Simulation summary

Calculations on Ca2Mg(BO3)2 (C2/m) (absolute temperature 600 K) with r2SCAN yield a frequency below which heat is carried in 100 nm grains (50%) of 122 cm-1 and a frequency below which heat is carried in 100 nm grains (90%) of 414 cm-1.
With r2SCAN, we obtain for Ag3GeP7 (P21/m) (absolute temperature 300 K) a frequency below which heat is carried in 100 nm grains (50%) of 43 cm-1 and a frequency below which heat is carried in 100 nm grains (90%) of 131 cm-1.
With r2SCAN+U+rVV10, we obtain for K3VBr6 (R-3c) (absolute temperature 300 K) a frequency below which heat is carried in 100 nm grains (50%) of 25 cm-1 and a frequency below which heat is carried in 100 nm grains (90%) of 89 cm-1.
Calculations on Be2TeS (I-42d) (absolute temperature 600 K) with r2SCAN yield a frequency below which heat is carried in 100 nm grains (50%) of 83 cm-1 and a frequency below which heat is carried in 100 nm grains (90%) of 211 cm-1.